{"formula": "barium nickel iron fluoride BaNiFeF7", "sg": "Cc", "xc": "HSE06", "electronic permittivity": 2.50, "refractive index": 1.58, "birefringence": 0.032, "reflectance below the gap": 0.051, "electronic polarisability [Å³ per formula unit]": 10.4}
{"formula": "indium gallium aluminum antimonide InGa3Al4Sb8", "sg": "R3m", "xc": "r2SCAN", "formation energy [eV/atom]": -0.2}
{"formula": "La-Rh-Pd-Ga compound LaRhPd2Ga4", "sg": "R-3m", "xc": "r2SCAN", "absorption of a small sphere in water (400 to 700 nm) [μm²/μm³]": 20, "absorption of a small sphere in water (700 to 1350 nm) [μm²/μm³]": 5.8}
{"formula": "PtCoO2", "sg": "R-3m", "case": "-1.2% biaxial strain in the (0001) plane", "xc": "HSE06", "lowest optical phonon at the zone centre (negative if imaginary) [cm⁻¹]": 171.1}
{"formula": "rhombohedral bismuth(III) telluride", "sg": "R-3m", "case": "holes", "xc": "r2SCAN+SOC", "remark": "The undoped crystal's own electrons and holes change the coefficient by 10 μV/K or more up to 10¹⁹ per cm³ at 300 K, up to 10²⁰ at 600 K and up to 10²⁰ at 900 K, and the second set's often at heavier doping and lower temperature too. Those values hang on the gap, and on giving electrons and holes the same relaxation time. r2SCAN usually makes a gap too narrow. HSE06 gives these bands a gap of 0.09 eV", "highest power factor over relaxation time (300 K) [×10¹⁰ W/(m K² s)]": 14}
{"formula": "m-zirconium dioxide", "case": "Ta substitutional on Zr complexed with a N substitutional on O", "xc": "HSE06", "remark": "N_O–Ta_Zr(+8) may not be converged; N_O–Ta_Zr(+6) may not be converged", "transition level above valence band (+8/+6) [eV]": 0.27, "transition level below conduction band (+8/+6) [eV]": 4.93}
{"formula": "zirconium titanium arsenide ZrTi3As4", "sg": "P3m1", "xc": "r2SCAN", "states at the Fermi level [per eV per atom]": 0.44}
{"formula": "Pb2Pd(SeO3)2Cl2", "sg": "P21/c", "xc": "r2SCAN", "bulk modulus [GPa]": 36}